Simulation summary

monoclinic Ni2GaSe2S (Cc) was studied in r²SCAN, where its average Bader volume of Ni equals 13.9 Å3, its average Bader volume of Ga equals 13.9 Å3, its average Bader volume of Se equals 26.9 Å3 and its average Bader volume of S equals 22.7 Å3.